DFT results

| formula | space group | case | functional | remark | result |
|---|---|---|---|---|---|
| Ag2Cd3P10 | R3m | Ge on P's site, site 3a at 0 0 0.53 | r2SCAN with HSE06 band edges | - | unpaired electrons (charge 0) 1; unpaired electrons (charge -1) 0.00 |
| monoclinic Y$_3$ONS$_2$ | C2/m, #12 | N vacancy defect (Vac$_{\mathrm{N}}$) | r2SCAN with HSE06 band edges | further charges may be stable | unpaired electrons (charge +3) 0.00; unpaired electrons (charge +2) 1; unpaired electrons (charge +1) 0.00 |
| monoclinic ordered CaHf$_{0.5}$Zr$_{0.5}$O$_3$ | P2$_1$/c, #14 | Zr vacancy defect (Vac$_{\mathrm{Zr}}$) | r2SCAN with HSE06 band edges | - | unpaired electrons (charge +4) 0.00; unpaired electrons (charge +2) 0.00; unpaired electrons (charge +1) 1; unpaired electrons (charge 0) 0.00; unpaired electrons (charge -3) 1; unpaired electrons (charge -4) 0.00 |
| LiTlHPO3 | C2 | P vacancy | r2SCAN+rVV10 with HSE06 band edges | - | unpaired electrons (charge +1) 2; unpaired electrons (charge 0) 1; unpaired electrons (charge -1) 0.00; unpaired electrons (charge -2) 1; unpaired electrons (charge -3) 0.00 |
| orthorhombic aluminum tetraoxycarbide | Cmc2$_1$, #36 | substitutional B impurity at the C site (B$_{\mathrm{C}}$) | r2SCAN with HSE06 band edges | further charges may be stable | unpaired electrons (charge +1) 2; unpaired electrons (charge 0) 1; unpaired electrons (charge -1) 0.00 |
| orthorhombic Ba$_3$Ti$_2$O$_7$ | Fmm2, #42 | substitutional C impurity at the O site (C$_{\mathrm{O}}$), 16e (0.24, 0.09, 0.27) | r2SCAN with HSE06 band edges | - | unpaired electrons (charge +4) 0.00; unpaired electrons (charge 0) 0.00; unpaired electrons (charge -1) 1; unpaired electrons (charge -2) 0.00 |
| tetragonal ordered CuGa$_{0.5}$Al$_{0.5}$Se$_2$ | I-42m, #121 | Al vacancy defect (Vac$_{\mathrm{Al}}$) | r2SCAN with HSE06 band edges | - | unpaired electrons (charge -1) 0.00; unpaired electrons (charge -2) 1 |
| orthorhombic Rb$_2$Mg$_5$As$_4$ | Cmcm, #63 | interstitial As (As$_{\mathrm{i}}$) | r2SCAN+rVV10 with HSE06 band edges | - | unpaired electrons (charge +1) 0.00; unpaired electrons (charge 0) 1; unpaired electrons (charge -1) 0.00 |
| tetragonal bismuth oxychloride | P4/nmm, #129 | substitutional S impurity at the Cl site (S$_{\mathrm{Cl}}$) | r2SCAN+rVV10 with HSE06 band edges | further charges may be stable | unpaired electrons (charge +3) 2; unpaired electrons (charge +1) 0.00; unpaired electrons (charge -1) 0.00 |
| orthorhombic ScSbTe$_3$ | Pnma, #62 | Te vacancy defect (Vac$_{\mathrm{Te}}$), 4c (0.29, 0.25, 0.21) | r2SCAN+rVV10 with HSE06 band edges | further charges may be stable | unpaired electrons (charge +2) 0.00; unpaired electrons (charge 0) 0.00; unpaired electrons (charge -1) 1; unpaired electrons (charge -2) 0.00 |
| rhombohedral ordered SrSe$_{0.75}$S$_{0.25}$ | R-3m, #166 | substitutional Cr impurity at the Sr site (Cr$_{\mathrm{Sr}}$), 6c (0, 0, 0.13) | r2SCAN+rVV10 with HSE06 band edges | - | unpaired electrons (charge +1) 3; unpaired electrons (charge 0) 4; unpaired electrons (charge -1) 5 |
| tetragonal Ba$_3$ZnON$_2$ | P4/mmm, #123 | Zn vacancy defect (Vac$_{\mathrm{Zn}}$) | r2SCAN with HSE06 band edges | - | unpaired electrons (charge +3) 1; unpaired electrons (charge +2) 2 |